| Formula | Symmetry | Functional | Remark | Result |
|---|---|---|---|---|
| Pd3NiTi2HfAs4 | Pm | DFT-r2SCAN | - | formation energy relative to the convex hull 19 meV/atom; E_coh 4.79 eV/atom; density of states at the Fermi level 0.13 per eV per atom; Sommerfeld constant without mass enhancement 3.4 mJ/(mol K²); crystal density 8.68 g/cm3; formation energy with SOC -0.776 eV/atom |
| TaFeRhZn intermetallic | F-43m | DFT-r2SCAN | - | formation energy relative to the convex hull 98 meV/atom; E_coh 5.16 eV/atom; density of states at the Fermi level 0.61 per eV per atom; Sommerfeld constant without mass enhancement 5.80 mJ/(mol K²); crystal density 12.06 g/cm3; formation energy with SOC -0.281 eV/atom |
| Sr2AgZn3 intermetallic | Fmmm | DFT-r2SCAN | - | formation energy relative to the convex hull 10 meV/atom; E_coh 2.07 eV/atom; density of states at the Fermi level 0.64 per eV per atom; Sommerfeld constant without mass enhancement 9.00 mJ/(mol K²); crystal density 5.19 g/cm3 |
| Yb3Cu6Sn5 intermetallic | Immm | DFT-r2SCAN | - | formation energy relative to the convex hull 2 meV/atom; E_coh 3.63 eV/atom; density of states at the Fermi level 0.66 per eV per atom; Sommerfeld constant without mass enhancement 21.7 mJ/(mol K²); crystal density 9.16 g/cm3; formation energy with SOC -0.371 eV/atom |
| Mg4CuAu intermetallic | I422 | DFT-r2SCAN | - | formation energy relative to the convex hull 39 meV/atom; E_coh 2.65 eV/atom; density of states at the Fermi level 0.34 per eV per atom; Sommerfeld constant without mass enhancement 4.80 mJ/(mol K²); crystal density 5.25 g/cm3; formation energy with SOC -0.298 eV/atom |
| Sr8PdBi5 intermetallic | I-4 | r2SCAN+rVV10 | - | formation energy relative to the convex hull 72 meV/atom; E_coh 3.33 eV/atom; density of states at the Fermi level 0.63 per eV per atom; Sommerfeld constant without mass enhancement 20.9 mJ/(mol K²); crystal density 6.14 g/cm3; formation energy with SOC -0.998 eV/atom |
| Mg2Ag7ZnSb2 | Cmmm | DFT-r2SCAN | - | formation energy relative to the convex hull 103 meV/atom; E_coh 2.56 eV/atom; density of states at the Fermi level 0.31 per eV per atom; Sommerfeld constant without mass enhancement 8.9 mJ/(mol K²); crystal density 7.99 g/cm3; formation energy with SOC -0.055 eV/atom |
| nickel indium carbide (Ni6In2C) | P4/mmm | DFT-r2SCAN | - | formation energy relative to the convex hull 50 meV/atom; E_coh 4.54 eV/atom; density of states at the Fermi level 0.67 per eV per atom; Sommerfeld constant without mass enhancement 14.31 mJ/(mol K²); crystal density 9.18 g/cm3 |
| LaMg4Ga2 intermetallic | Cmmm | DFT-r2SCAN | - | formation energy relative to the convex hull 6 meV/atom; E_coh 2.72 eV/atom; density of states at the Fermi level 0.42 per eV per atom; Sommerfeld constant without mass enhancement 6.86 mJ/(mol K²); crystal density 3.90 g/cm3 |
| scandium hafnium tin carbide (Sc3HfSn2C2) | P3m1 | DFT-r2SCAN | - | formation energy relative to the convex hull 26 meV/atom; E_coh 5.84 eV/atom; density of states at the Fermi level 0.38 per eV per atom; Sommerfeld constant without mass enhancement 7.12 mJ/(mol K²); crystal density 6.64 g/cm3; formation energy with SOC -0.816 eV/atom |
| titanium tantalum carbide (Ti7TaC8) | Fm-3m | DFT-r2SCAN | - | formation energy relative to the convex hull 0.0 meV/atom; E_coh 7.33 eV/atom; density of states at the Fermi level 0.17 per eV per atom; Sommerfeld constant without mass enhancement 6.2 mJ/(mol K²); crystal density 6.19 g/cm3; formation energy with SOC -0.979 eV/atom |
| sodium palladium uranium selenide (Na2Pd2USe4) | C2/m | DFT-r2SCAN | - | formation energy relative to the convex hull 76 meV/atom; E_coh 3.94 eV/atom; density of states at the Fermi level 0.27 per eV per atom; Sommerfeld constant without mass enhancement 5.76 mJ/(mol K²); crystal density 6.63 g/cm3; formation energy with SOC -1.068 eV/atom |
| neodymium platinum boride (NdPt2B) | P6_222 | DFT-r2SCAN | 4f levels left out | formation energy relative to the convex hull 0.0 meV/atom; density of states at the Fermi level 0.25 per eV per atom; Sommerfeld constant without mass enhancement 2.36 mJ/(mol K²); crystal density 13.19 g/cm3; formation energy with SOC -0.998 eV/atom |
| La3Co | P63/mcm | DFT-r2SCAN | - | formation energy relative to the convex hull 69 meV/atom; E_coh 4.11 eV/atom; density of states at the Fermi level 1.18 per eV per atom; Sommerfeld constant without mass enhancement 11.16 mJ/(mol K²); crystal density 6.19 g/cm3 |
| Ca6PdBi2 intermetallic | P-62m | r2SCAN+rVV10 | - | formation energy relative to the convex hull 52 meV/atom; E_coh 3.28 eV/atom; density of states at the Fermi level 0.45 per eV per atom; Sommerfeld constant without mass enhancement 9.54 mJ/(mol K²); crystal density 4.59 g/cm3; formation energy with SOC -0.733 eV/atom |
| calcium manganese iridium germanide (Ca2MnIr4Ge3) | P-4m2 | DFT-r2SCAN | - | formation energy relative to the convex hull 5 meV/atom; E_coh 5.44 eV/atom; density of states at the Fermi level 0.33 per eV per atom; Sommerfeld constant without mass enhancement 7.7 mJ/(mol K²); crystal density 10.41 g/cm3; formation energy with SOC -0.662 eV/atom |
| PdGa3 intermetallic | Pnma | DFT-r2SCAN | - | formation energy relative to the convex hull 58 meV/atom; E_coh 3.44 eV/atom; density of states at the Fermi level 0.29 per eV per atom; Sommerfeld constant without mass enhancement 2.76 mJ/(mol K²); crystal density 7.91 g/cm3 |
| Ta4IrC2 | Cmcm | DFT-r2SCAN | - | formation energy relative to the convex hull 62 meV/atom; E_coh 8.39 eV/atom; density of states at the Fermi level 0.50 per eV per atom; Sommerfeld constant without mass enhancement 8.26 mJ/(mol K²); crystal density 16.05 g/cm3; formation energy with SOC -0.654 eV/atom |
| Pb4AsPCl2 | P2/m | r2SCAN+rVV10 | - | formation energy relative to the convex hull 1 meV/atom; E_coh 3.30 eV/atom; density of states at the Fermi level 0.013 per eV per atom; Sommerfeld constant without mass enhancement 0.24 mJ/(mol K²); crystal density 7.40 g/cm3; formation energy with SOC -0.510 eV/atom |
| yttrium aluminum germanide (Y2AlGe6) | C2/m | DFT-r2SCAN | - | formation energy relative to the convex hull 50 meV/atom; E_coh 4.33 eV/atom; density of states at the Fermi level 0.26 per eV per atom; Sommerfeld constant without mass enhancement 5.49 mJ/(mol K²); crystal density 5.84 g/cm3 |
| La2Ru2Zn3 intermetallic | C2/m | DFT-r2SCAN | - | formation energy relative to the convex hull 39 meV/atom; E_coh 3.87 eV/atom; density of states at the Fermi level 0.55 per eV per atom; Sommerfeld constant without mass enhancement 9.03 mJ/(mol K²); crystal density 7.98 g/cm3 |
| SrMgRh2Ga2 | P-3m1 | DFT-r2SCAN | - | formation energy relative to the convex hull 1 meV/atom; E_coh 4.01 eV/atom; density of states at the Fermi level 0.35 per eV per atom; Sommerfeld constant without mass enhancement 4.98 mJ/(mol K²); crystal density 6.43 g/cm3 |
| SrIn2Sn6 | Cmmm | DFT-r2SCAN | - | formation energy relative to the convex hull 167 meV/atom; E_coh 2.95 eV/atom; density of states at the Fermi level 0.40 per eV per atom; Sommerfeld constant without mass enhancement 8.55 mJ/(mol K²); crystal density 6.68 g/cm3; formation energy with SOC -0.047 eV/atom |
| Eu5Rh2 intermetallic | C2/c | DFT-r2SCAN | - | formation energy relative to the convex hull 0.0 meV/atom; E_coh 3.49 eV/atom; density of states at the Fermi level 0.87 per eV per atom; Sommerfeld constant without mass enhancement 14.35 mJ/(mol K²); crystal density 7.78 g/cm3 |